Calculated properties

* Mg₈In₃ (C2/m, #12): MACE-MPA-0 (machine-learned potential) enthalpy of formation -0.07 eV atom⁻¹